DFT results

## HfZn (Pm$\bar{3}$m)
r2SCAN meta-GGA results
E$_{form}$: -0.24 eV/atom